Simulation summary

DFT (r2SCAN) predicts that 6H-CaAlSi (P63/mmc) has an orbital-resolved DOS at E_F for Ca 3d (eV⁻¹ per Ca atom) of 0.46, an orbital-resolved DOS at E_F for Al 3p (eV⁻¹ per Al atom) of 0.19 and an orbital-resolved DOS at E_F for Si 3p (eV⁻¹ per Si atom) of 0.16. DFT (r2SCAN) predicts that WRhIr4 (Cmmm) has an orbital-resolved DOS at E_F for W 5d (eV⁻¹ per W atom) of 0.33, an orbital-resolved DOS at E_F for Rh 4d (eV⁻¹ per Rh atom) of 0.47 and an orbital-resolved DOS at E_F for Ir 5d (eV⁻¹ per Ir atom) of 0.59. DFT (r2SCAN) gives Au2CuIn (I-4m2, #119) an orbital-resolved DOS at E_F for Au 5d (eV⁻¹ per Au atom) of 0.068, an orbital-resolved DOS at E_F for Cu 3d (eV⁻¹ per Cu atom) of 0.098, an orbital-resolved DOS at E_F for In 5s (eV⁻¹ per In atom) of 0.12 and an orbital-resolved DOS at E_F for In 5p (eV⁻¹ per In atom) of 0.38. DFT (r2SCAN) predicts that La2Ir4Ga3Sn (P-4m2) has an orbital-resolved DOS at E_F for Sn 5p (eV⁻¹ per Sn atom) of 0.58. DFT (r2SCAN) predicts that HfNiCuSi2 (I-4m2, #119) has an orbital-resolved DOS at E_F for Hf 5d (eV⁻¹ per Hf atom) of 0.52, an orbital-resolved DOS at E_F for Ni 3d (eV⁻¹ per Ni atom) of 0.27, an orbital-resolved DOS at E_F for Cu 3d (eV⁻¹ per Cu atom) of 0.066 and an orbital-resolved DOS at E_F for Si 3p (eV⁻¹ per Si atom) of 0.12. DFT (r2SCAN) gives Zr4CuSi (P4/mcc, #124) an orbital-resolved DOS at E_F for Zr 4d (eV⁻¹ per Zr atom) of 1.20, an orbital-resolved DOS at E_F for Cu 3d (eV⁻¹ per Cu atom) of 0.14 and an orbital-resolved DOS at E_F for Si 3p (eV⁻¹ per Si atom) of 0.17. DFT (r2SCAN) predicts that NpNiSn (Pnma, #62) has an orbital-resolved DOS at E_F for Np 6d (eV⁻¹ per Np atom) of 0.52, an orbital-resolved DOS at E_F for Np 5f (eV⁻¹ per Np atom) of 0.42, an orbital-resolved DOS at E_F for Ni 3d (eV⁻¹ per Ni atom) of 0.56, an orbital-resolved DOS at E_F for Sn 5s (eV⁻¹ per Sn atom) of 0.023 and an orbital-resolved DOS at E_F for Sn 5p (eV⁻¹ per Sn atom) of 0.42. DFT (r2SCAN) predicts that ZrMoZn4 (F-43m, #216) has an orbital-resolved DOS at E_F for Zr 4d (eV⁻¹ per Zr atom) of 0.34, an orbital-resolved DOS at E_F for Mo 4d (eV⁻¹ per Mo atom) of 1.19 and an orbital-resolved DOS at E_F for Zn 3d (eV⁻¹ per Zn atom) of 0.012. DFT (r2SCAN) gives Pd6Ag5Au (C2/m, #12) an orbital-resolved DOS at E_F for Pd 4d (eV⁻¹ per Pd atom) of 0.74, an orbital-resolved DOS at E_F for Ag 4d (eV⁻¹ per Ag atom) of 0.036 and an orbital-resolved DOS at E_F for Au 5d (eV⁻¹ per Au atom) of 0.075. DFT (r2SCAN) gives LaRuZn4 (Pmma, #51) an orbital-resolved DOS at E_F for La 5d (eV⁻¹ per La atom) of 0.67, an orbital-resolved DOS at E_F for La 4f (eV⁻¹ per La atom) of 0.12, an orbital-resolved DOS at E_F for Ru 4d (eV⁻¹ per Ru atom) of 0.63 and an orbital-resolved DOS at E_F for Zn 3d (eV⁻¹ per Zn atom) of 0.009. DFT (r2SCAN) gives Pt12InSb3 (Fmm2, #42) an orbital-resolved DOS at E_F for Pt 5d (eV⁻¹ per Pt atom) of 0.36, an orbital-resolved DOS at E_F for In 5s (eV⁻¹ per In atom) of 0.024, an orbital-resolved DOS at E_F for In 5p (eV⁻¹ per In atom) of 0.067, an orbital-resolved DOS at E_F for Sb 5s (eV⁻¹ per Sb atom) of 0.032 and an orbital-resolved DOS at E_F for Sb 5p (eV⁻¹ per Sb atom) of 0.26. DFT (r2SCAN) gives LiSc2SnO (P4/mmm, #123) an orbital-resolved DOS at E_F for Sc 3d (eV⁻¹ per Sc atom) of 0.77, an orbital-resolved DOS at E_F for Sn 5s (eV⁻¹ per Sn atom) of 0.008, an orbital-resolved DOS at E_F for Sn 5p (eV⁻¹ per Sn atom) of 0.096 and an orbital-resolved DOS at E_F for O 2p (eV⁻¹ per O atom) of 0.035. DFT (r2SCAN) predicts that CaRhBi (Pnma) has an orbital-resolved DOS at E_F for Ca 3d (eV⁻¹ per Ca atom) of 0.26, an orbital-resolved DOS at E_F for Rh 4d (eV⁻¹ per Rh atom) of 0.63, an orbital-resolved DOS at E_F for Bi 6s (eV⁻¹ per Bi atom) of 0.039 and an orbital-resolved DOS at E_F for Bi 6p (eV⁻¹ per Bi atom) of 0.46. DFT (r2SCAN) predicts that La2AgAu3Zn4 (P-4m2, #115) has an orbital-resolved DOS at E_F for La 5d (eV⁻¹ per La atom) of 1.38, an orbital-resolved DOS at E_F for La 4f (eV⁻¹ per La atom) of 0.17, an orbital-resolved DOS at E_F for Ag 4d (eV⁻¹ per Ag atom) of 0.051, an orbital-resolved DOS at E_F for Au 5d (eV⁻¹ per Au atom) of 0.074 and an orbital-resolved DOS at E_F for Zn 3d (eV⁻¹ per Zn atom) of 0.009. DFT (r2SCAN) predicts that Fe3Ir (P2/m, #10) has an orbital-resolved DOS at E_F for Fe 3d (eV⁻¹ per Fe atom) of 0.27 and an orbital-resolved DOS at E_F for Ir 5d (eV⁻¹ per Ir atom) of 0.35. DFT (r2SCAN) predicts that Ca4PtZn (C2/c, #15) has an orbital-resolved DOS at E_F for Ca 3d (eV⁻¹ per Ca atom) of 0.51, an orbital-resolved DOS at E_F for Pt 5d (eV⁻¹ per Pt atom) of 0.10 and an orbital-resolved DOS at E_F for Zn 3d (eV⁻¹ per Zn atom) of 0.004. DFT (r2SCAN) predicts that Sc3SiC (Cmcm) has an orbital-resolved DOS at E_F for Sc 3d (eV⁻¹ per Sc atom) of 0.59, an orbital-resolved DOS at E_F for Si 3p (eV⁻¹ per Si atom) of 0.14 and an orbital-resolved DOS at E_F for C 2p (eV⁻¹ per C atom) of 0.050. DFT (r2SCAN) gives RhPd4Cu5 (P4/mmm, #123) an orbital-resolved DOS at E_F for Rh 4d (eV⁻¹ per Rh atom) of 1.48, an orbital-resolved DOS at E_F for Pd 4d (eV⁻¹ per Pd atom) of 0.43 and an orbital-resolved DOS at E_F for Cu 3d (eV⁻¹ per Cu atom) of 0.34. DFT (r2SCAN) gives Y8As4PS3 (R-3m, #166) an orbital-resolved DOS at E_F for Y 4d (eV⁻¹ per Y atom) of 0.46, an orbital-resolved DOS at E_F for As 4s (eV⁻¹ per As atom) of 0.003, an orbital-resolved DOS at E_F for As 4p (eV⁻¹ per As atom) of 0.083, an orbital-resolved DOS at E_F for P 3p (eV⁻¹ per P atom) of 0.073 and an orbital-resolved DOS at E_F for S 3p (eV⁻¹ per S atom) of 0.061. r²SCAN+rVV10 predicts that Ba2Au (P-3m1, #164) has an orbital-resolved DOS at E_F for Ba 5d (eV⁻¹ per Ba atom) of 0.80 and an orbital-resolved DOS at E_F for Au 5d (eV⁻¹ per Au atom) of 0.023. DFT (r2SCAN) gives Ni2PdGa2 (P4/mbm, #127) an orbital-resolved DOS at E_F for Ni 3d (eV⁻¹ per Ni atom) of 0.64, an orbital-resolved DOS at E_F for Pd 4d (eV⁻¹ per Pd atom) of 0.25, an orbital-resolved DOS at E_F for Ga 4s (eV⁻¹ per Ga atom) of 0.035 and an orbital-resolved DOS at E_F for Ga 4p (eV⁻¹ per Ga atom) of 0.31. DFT (r2SCAN) predicts that Y3Co2 (Cmmm, #65) has an orbital-resolved DOS at E_F for Y 4d (eV⁻¹ per Y atom) of 0.45 and an orbital-resolved DOS at E_F for Co 3d (eV⁻¹ per Co atom) of 0.27. DFT (r2SCAN) gives TiMn6Si6 (P6/mmm) an orbital-resolved DOS at E_F for Ti 3d (eV⁻¹ per Ti atom) of 1.01, an orbital-resolved DOS at E_F for Mn 3d (eV⁻¹ per Mn atom) of 0.35 and an orbital-resolved DOS at E_F for Si 3p (eV⁻¹ per Si atom) of 0.084. DFT (r2SCAN) predicts that Y2Fe3B6 (Cmmm) has an orbital-resolved DOS at E_F for Y 4d (eV⁻¹ per Y atom) of 0.32, an orbital-resolved DOS at E_F for Fe 3d (eV⁻¹ per Fe atom) of 0.59 and an orbital-resolved DOS at E_F for B 2p (eV⁻¹ per B atom) of 0.12.